DFT results

We ran r2SCAN+rVV10 on DyGdS₂Br₂ [Pmm2, #25] and found that its me* is 6.70 m_0.

When ZrTaC₂ (zirconium tantalum carbide) [R-3m, #166] is calculated with r²SCAN, the V/N is 12.0 Å³ per atom.

When LaY₂Se₄ (lanthanum yttrium selenide) [Cmcm, #63] is calculated with r2SCAN+rVV10, the stiffness coefficient c11 is 124 GPa, the stiffness coefficient c12 is 53.2 GPa, the stiffness coefficient c13 is 43.1 GPa, the stiffness coefficient c22 is 96.1 GPa, the stiffness coefficient c23 is 50.6 GPa and the stiffness coefficient c33 is 103 GPa.

When the Nb-Pd-Pt compound NbPd₃Pt₄ [I4/mmm, #139] is calculated with r²SCAN, the unscreened plasma frequency is 3.98 eV, the root-mean-square Fermi velocity is 3.78 ×10⁵ m/s, the product of electrical resistivity ρ and carrier mean free path λ is 13.3 ×10⁻¹⁶ Ω m², the minimum plasma frequency is 3.00 eV, the largest principal plasma frequency is 4.39 eV and the ρλ product along the best axis is 11.3 ×10⁻¹⁶ Ω m².

When CrPHS [R3m, #160] is calculated with r2SCAN+rVV10, the absolute value of eQV_zz/h at the sulfur nucleus is 6.98 MHz and the highest pure quadrupole resonance frequency of sulfur is 3.49 MHz.

We ran r2SCAN+U on YCrB₂O₆ [R-3, #148] (300 K) and found that its Λ_median of heat-carrying phonons is 62 nm, its κ-weighted median phonon speed is 4.3 km s⁻¹ and its median phonon scattering time for heat-carrying modes is 13 ps.

When ScPt5Ge [P4/mmm] is calculated with r²SCAN, the Re(ε) at 633 nm is 16 and the absorptive part ε2 of the complex permittivity for 633 nm light is 40.

We ran r²SCAN on the Ca-Ga compound CaGa₅ [I4/mmm, #139] and found that its 4s orbital population per Ga atom (occupied states) is 1.1, its occupied Ga 4s band centre relative to EF is -6.92 eV, its 4p orbital population per Ga atom (occupied states) is 2.2 and its occupied Ga 4p band centre relative to EF is -3.78 eV.

We ran r2SCAN with HSE06 band edges on Cu_Nb in NbCu₃Se₂S₂ [Cmm2, #35] and found that its number of unpaired electrons (q = +1) is 1, its number of unpaired electrons (q = 0) is 2, its number of unpaired electrons (q = -1) is 3 and its number of unpaired electrons (q = -2) is 2.

When ordered In₀.₅Ga₁.₅O₃ [P-1, #2] is calculated with r²SCAN, the magnetic moment is 0.00 Bohr magnetons per atom.

We ran r²SCAN on SmOsSi3 [I4mm] and found that its unscreened plasma frequency is 4.32 eV, its root-mean-square Fermi velocity is 5.90 ×10⁵ m/s, its product of electrical resistivity ρ and carrier mean free path λ is 16.9 ×10⁻¹⁶ Ω m², its minimum plasma frequency is 3.90 eV, its largest principal plasma frequency is 5.05 eV and its ρλ product along the best axis is 12.1 ×10⁻¹⁶ Ω m².

We ran r2SCAN+rVV10 on Mg2SnCl6 [P-31m] and found that its formation energy relative to the convex hull is 28 meV per atom, its cohesive energy (E_coh) is 3.53 eV/atom, its ρ is 2.89 g/cm3 and its SOC-corrected formation energy is -1.861 eV/atom.

When CrSi on ZnO(0001) is calculated with r²SCAN, the γ_int is 0.87 J m-2.

When Sc11Rh4In9 [Cmmm] is calculated with r²SCAN, the E_form is -0.75 eV/atom.

When the Pd-Au-In compound PdAuIn₄ [P4/mmm, #123] is calculated with PET-OMat-S (machine-learned potential), the G_VRH is 25.04 GPa, the VRH Young's modulus is 65.41 GPa, the C11 is 88.58 GPa, the C12 is 36.97 GPa, the C13 is 42.50 GPa and the C33 is 84.64 GPa.

When BaAuO₂ (barium gold oxide) [P6₃/mmc, #194] is calculated with r²SCAN, the unscreened plasma energy of the conduction electrons is 1.96 eV, the minimum unscreened ħω_p over polarizations is 1.13 eV, the lowest bulk plasmon energy is 1.15 eV, the threshold photon energy ħω_ib for interband absorption is 1.60 eV, the transparency window width above the plasmon energy is 0.45 eV and the percentage of solar radiation absorbed by an opaque slab is 78 %.

We ran HSE on Ta5W4Ni [P4/mmm] and found that its V/N is 16.3 Å³ per atom.

When the Fe-Pt compound Fe₇Pt [Im-3m, #229] is calculated with SevenNet-0 (machine-learned potential), the incompressibility is 161 GPa.

We ran r²SCAN on the (10-10) surface of Sc3IrGa5 [P-62m] (ending in Sc over Ga) and found that its surface formation energy is 1.62 J m-2.

We ran r2SCAN with HSE06 band edges on Agᵢ in ZnAgPO₄ [P2₁/c, #14] (at the chemical potential limit most favorable to the defect) and found that its energy of defect formation with the Fermi level at the gap centre is 0.67 eV.

We ran r²SCAN on the Hf-Rh-Zn compound HfRh₃Zn₂ [P-3m1, #164] and found that its interband ε2 at 3 eV is 14 and its interband ε2 at 5 eV is 9.7.

We ran r²SCAN on Sr₂PdCuP₂ (strontium palladium copper phosphide) [P-6m2, #187] and found that its absolute value of eQV_zz/h at the copper nucleus is 53.1 MHz and its highest pure quadrupole resonance frequency of copper is 26.6 MHz.

We ran MACE-MPA-0+D3(BJ) (machine-learned potential) on Mg₂CdZnO₄ (magnesium cadmium zinc oxide) [Cm, #8] ((001) in-plane biaxial strain of +0.5%) and found that its V/N is 13.0 Å³ per atom.

When hole carriers in IrSbTe [P2₁3, #198] is calculated with r2SCAN + SOC (remark: The undoped crystal's own electrons and holes change the coefficient by 10 μV/K or more up to 10¹⁸ per cm³ at 900 K, and the second set's often at heavier doping and lower temperature too. Those values hang on the gap, and on giving electrons and holes the same relaxation time. r2SCAN usually makes a gap too narrow. HSE06 gives these bands a gap of 1.22 eV), the Seebeck coefficient at 900 K and a carrier concentration of 1e+18 cm⁻³ is 464 uV/K, the Seebeck coefficient at 900 K and a carrier concentration of 1e+19 cm⁻³ is 526 uV/K, the Seebeck coefficient at 900 K and a carrier concentration of 1e+20 cm⁻³ is 336 uV/K and the Seebeck coefficient at 900 K and a carrier concentration of 1e+21 cm⁻³ is 149 uV/K.

When Ca3Ag3AsP2 [P-62m] is calculated with r²SCAN, the mean atoms-in-molecules (AIM) basin volume for Ca is 13.5 Å3, the mean atoms-in-molecules (AIM) basin volume for Ag is 21.1 Å3, the mean atoms-in-molecules (AIM) basin volume for As is 24.9 Å3 and the mean atoms-in-molecules (AIM) basin volume for P is 27.5 Å3.

When samarium at the silver position in α-AgI3O8 (site 2b at 0.5 0 0.03) is calculated with HSE (remark: further charges may be stable; 4f levels left out), the (2+/0) thermodynamic transition level above the valence band edge is 1.95 eV and the (2+/0) thermodynamic transition level below the conduction band edge is 1.77 eV.

We ran GGA-PBEsol on LiHf₂N₃ (lithium hafnium nitride) [P-3m1, #164] and found that its lowest zone-center optical phonon frequency (negative if imaginary) is 74.13 cm^-1, its average high-frequency dielectric constant is 8.025, its long-wavelength index of refraction (isotropic average) is 2.833 and its extraordinary minus ordinary refractive index is -0.631.

When BaAlSbS4 [P21/m] is calculated with r2SCAN+rVV10, the V/N is 26.8 Å³ per atom.

We ran r²SCAN on Ba2PaOsO8 [P-1] and found that its average spin moment per Os atom including induced moments is 1 μB.

When 1:2 ordered perovskite Ta₂MgBa₃O₉ is calculated with r2SCAN shifted to the HSE06 gap, the refractive index extrapolated to infinite wavelength is 2.03, the high-frequency dielectric constant ε∞ is 4.14, the refractive index at 589 nm is 2.07, the zero-frequency electronic birefringence Δn(0) is 0.017, the optical birefringence at 589 nm is 0.019 and the Vd is 37.

When C₂₈H₂₂Cl₄N₂Pt [P-1, #2] is calculated with r2SCAN+rVV10, the modulus of rigidity (G) is 4.8 GPa, the Young's modulus E is 12.7 GPa, the Poisson's ratio is 0.31, the ρ is 1.79 g/cm3, the hydrostatic bulk modulus is 10.1 GPa and the universal elastic anisotropy (AU) is 1.9.

We ran PBE0 on a nearest-neighbor Ga_Hf–Ga_Hf pair in ordered Hf₀.₅Zr₀.₅O₂ [Pc, #7] (atomically ordered alloy) (remark: the host may rearrange around Ga_Hf–Ga_Hf(0)) and found that its (0/2−) thermodynamic transition level above the valence band edge is 2.06 eV.